Computed values

r2SCAN run on Ir2Ni [Immm, orthorhombic] finished: superconducting critical temperature Tc at μ* = 0.10 = 0.50 K, superconducting critical temperature Tc at μ* = 0.16 = 0.00 K
r2SCAN run on Au4Bi3Ge2 [P-1, triclinic] finished: hyperbolic spectral bandwidth Δ(ħω) = 0.00 eV, mean imaginary dielectric constant ε₂ due to interband transitions at wavelengths of 800 to 2500 nm = 64
r2SCAN run on GdPd [Cmcm, orthorhombic] finished: wavelength of the reflectance dip = 410 nm, reflectivity at the bottom of the spectral dip = 39 %
r2SCAN+rVV10 run on AgRb2Se4Ta [Fddd, orthorhombic] finished: Vzz at the Rb nucleus = 1.41 ×10²¹ V/m², (Vxx − Vyy)/Vzz at the Rb site = 0.10, Rb quadrupolar coupling magnitude = 4.55 MHz, Rb NQR frequency ν_NQR (highest line) = 2.28 MHz, Vzz at the Ag nucleus = -4.61 ×10²¹ V/m², (Vxx − Vyy)/Vzz at the Ag site = 0.21
r2SCAN run on Pb4LuSb3O13 [R3m] finished: ab-plane hole mass = 2.1 m0
r2SCAN run on Co23Ni3 [P-43m, cubic] finished: shear modulus = 83 GPa, Young's modulus of elasticity = 219 GPa
r2SCAN run on BiO7Ru2Y [Imma, orthorhombic] finished: elastic stiffness constant C44 = 86.8 GPa, elastic stiffness constant C55 = 88.7 GPa, elastic stiffness constant C66 = 88.7 GPa
r2SCAN run on Sc7S [Cmcm] finished: B0 = 65 GPa